Formula, Symmetry, Case, Functional, Result
Si2CN4(100) on top of lithium cobalt oxide (0001), -, -, r2SCAN+rVV10 with HSE06 band edges, ΔE_v (film relative to the substrate) 0.130 eV; ΔE_c (film relative to the substrate) 1.65 eV
AlGa2As3, #156, "(0001) biaxial strain, ε_∥ = +3.6%, ε_⊥ = 0", HSE06, mean nearest-neighbour distance 2.498 angstrom; shortest center-to-vertex distance in the Al coordination polyhedron 2.497 angstrom; maximum first-shell Al–neighbour separation r_max 2.523 angstrom
Fe2LiIO6, #146, -, HISS, volume per atom 11.4 A^3/atom
Rb2TiF6, Fm-3m, -, PBEsol, volume per atom 17.5 A^3/atom
Ir6SiGe, I-42m, +1.5% uniaxial strain along [001], PET-MAD-S 1.6 (machine-learned potential), frequency of the lowest Γ-point optical mode (negative values denote imaginary frequencies) 44.76 cm^-1
Sn2Hf, #63, -, r²SCAN, absorptive part of the interband relative permittivity at 0.5 eV 62; absorptive part of the interband relative permittivity at 0.75 eV 42; absorptive part of the interband relative permittivity at 1 eV 34; absorptive part of the interband relative permittivity at 1.25 eV 30; absorptive part of the interband relative permittivity at 1.5 eV 30; absorptive part of the interband relative permittivity at 2 eV 26
Sr8Sb4OF2, #139, holes, r2SCAN + spin-orbit coupling, max. power factor/τ (T = 300 K) 3.5 ×10¹⁰ W/(m K² s); max. power factor/τ (T = 600 K) 11 ×10¹⁰ W/(m K² s); max. power factor/τ (T = 900 K) 20 ×10¹⁰ W/(m K² s)
Rh6Mn5Sb, #71, -, r²SCAN, density of states at the Fermi energy including spin-orbit interaction 0.49 per eV per atom
ZnGeO3, Pnma, -, HSE06, calculated min. direct gap 4.01 eV; calculated band gap with SOC 4.01 eV; volumetric mass density 6.68 g/cm3; energy relative to the most stable decomposition products 131 meV atom⁻¹
SnAsSe3, -, "2D sheet, bilayer, parallel stacking, Se above subsurface Se", rev-vdW-DF2, N(E) within ~0.2 eV of E_F 0.524 states/eV per atom
LuFe2B2, I4/mmm, -, r²SCAN, EFG V_zz (Lu) -12.1 ×10²¹ V/m²; asymmetry parameter of the electric field gradient at Lu 0.00; magnitude of C_Q(Lu) 1017 MHz; highest Lu NQR frequency 218 MHz; EFG V_zz (Fe) -1.40 ×10²¹ V/m²; asymmetry parameter of the electric field gradient at Fe 0.00
FeZnMg30O32, #123, at T = 300 K, r2SCAN+U, phonon frequency below which 50% of the heat is carried for a grain size of 100 nm 191 cm^-1; phonon frequency below which 90% of the heat is carried for a grain size of 100 nm 422 cm^-1